Calculations on B2 VRu [Pm-3m] with PET-OMat-S (machine-learned potential) yield a unit cell volume (2 atoms) of 27.16 Å³.
With PBE, we obtain for HfIr3Co2RhAs4 [Amm2] a unit cell volume of 331.2 Å³ and a number of formula units Z of 2.
With r2SCAN, we obtain for trigonal Co2PbGe2 [P-3m1] a unit-cell volume of 80.46 Å³ and a number of formula units Z of 1.
Calculations on Ti5SiAs2 [I4/mcm] with r2SCAN yield a conventional cell volume (Z = 4) of 491.2 Å³ and a volume per atom of 15.35 Å³.
Calculations on tetragonal Ge2ZrSiO6 [P4/mmm] with LDA yield a unit cell volume of 114.0 Å³ and a number of formula units Z of 1.
Calculations on orthorhombic RbAuO2 [Cmcm] with PBEsol yield a volume of the unit cell of 344.7 Å³, a number of atoms in the cell of 16 and a volume per atom of 21.54 Å³.
Calculations on cubic HfGa3 [Pm-3m] with PBE yield a unit-cell volume (Z = 1) of 69.40 Å³.
Calculations on tetragonal WCrB2 [I41md] with PET-OMat-S (machine-learned potential) yield a unit cell volume (16 atoms) of 152.2 Å³.
Calculations on rhombohedral RbYSe2 [R-3m] with r2SCAN yield a cell volume (hexagonal axes) of 368.5 Å³ and a number of atoms in the cell of 12.
With r2SCAN+rVV10, we obtain for tetragonal KLiSe [P4/nmm] a volume of the unit cell of 143.5 Å³ and a number of atoms in the cell of 6.
Calculations on cubic PdGeSe [F-43m] with r2SCAN+rVV10 yield a conventional cell volume (Z = 4) of 231.8 Å³.
With r2SCAN, we obtain for FePd3 [I4/mmm] a cell volume V of 115.1 Å³ and a number of formula units Z of 2.